Simulation summary

crystal  space group  method  result
Ta₃Mo₂Rh  P4/mmm, #123  HSE06  unit cell volume (Z = 1) 98.03 Å³
sodium tetraiodoindate (NaInI₄)  I-4, #82  r2SCAN+rVV10  cell volume (Z = 2) 541.7 Å³
Bi₂SnS₄  R-3m, #166  r2SCAN+rVV10  unit cell volume (hexagonal axes, 21 atoms) 538.0 Å³; volume per atom 25.62 Å³
YScAu₄Zn₂  R-3m, #166  r2SCAN  conventional cell volume (hexagonal axes, 24 atoms) 447.4 Å³
InGaAlN₃  P3m1, #156  PET-MAD-S 1.6 (machine-learned potential)  cell volume 74.43 Å³; number of atoms in the cell 6
TaNbW  C2/m, #12  r2SCAN  unit cell volume (Z = 4) 206.5 Å³
CsRbMgFeH6  P3m1  r2SCAN  volume of the unit cell (Z = 1) 157.3 Å³; volume per atom 15.73 Å³
C54-titanium disilicide  -  SevenNet-0 (machine-learned potential)  unit cell volume 341.5 Å³; number of formula units Z 8; volume per atom 14.23 Å³